Simulation summary

We ran MACE-MPA-0 (machine-learned potential) on SrRuFeO6 [P-31m] (remark: not the ground state) and found that its unit cell volume is 252.3 Å³ and its number of formula units Z is 2.

When trigonal ZrNb3C2P2 [P3m1] is calculated with HSE06, the unit cell volume (8 atoms) is 110.8 Å³.